At the PET-MAD-S 1.6 (machine-learned potential) level, Ba2N (R-3m) shows a unit cell volume (hexagonal axes, 9 atoms) of 307.4 Å³.

According to DFT (LDA), beta-lithium aluminide (Fd-3m) has a unit cell volume (16 atoms) of 245.2 Å³.

At the SevenNet-0 (machine-learned potential) level, PdPtNi₂ (C2/m) shows a unit cell volume (Z = 2) of 107.9 Å³ and a volume per atom of 13.48 Å³.

According to BLYP, Magnéli phase V5O9 (P-1) has a unit cell volume of 293.7 Å³ and a number of formula units Z of 2.

At the DFT-PBEsol level, BaNa2GeSSe3 (Cm) shows a unit cell volume (Z = 2) of 412.3 Å³.

According to DFT-HSE06, indium monotelluride (Fm-3m) has a unit cell volume (Z = 4) of 239.2 Å³.

At the DFT-PBEsol level, tungsten shows a unit cell volume (2 atoms) of 31.34 Å³.

According to DFT-r2SCAN, RbBaAuO2 (Cmmm) has a unit cell volume (Z = 4) of 432.6 Å³ and a volume per atom of 21.63 Å³.

According to AM05, GaAl2PAs2 (Immm) has a unit cell volume (12 atoms) of 210.2 Å³.

According to r2SCAN+rVV10, Zr₃CrTe₈ (R-3m) has a unit cell volume (hexagonal axes) of 1108 Å³, a number of formula units Z of 3 and a volume per atom of 30.77 Å³.

At the DFT-r2SCAN level, TlCoMnSe3 (P21/m) shows a unit cell volume (12 atoms) of 302.3 Å³.

At the DFT (LDA) level, Pb₂LiNaS₃ (Cm) shows a unit cell volume of 342.8 Å³ and a number of atoms in the cell of 14.

At the DFT-PBEsol level, AgAuMg₂ (Fm-3m) shows a unit cell volume of 278.6 Å³, a number of atoms in the cell of 16 and a volume per atom of 17.42 Å³.

At the DFT-PBEsol level, SnHf₂SiO₈ (P-1) shows a unit cell volume of 133.0 Å³ and a number of formula units Z of 1.

According to r2SCAN+U, CoNd₂BaO₅ (Immm) has a unit cell volume of 270.2 Å³ and a number of formula units Z of 2.

At the r2SCAN+rVV10 level, ScAlCO (P63mc) shows a unit cell volume of 92.24 Å³ and a number of atoms in the cell of 8.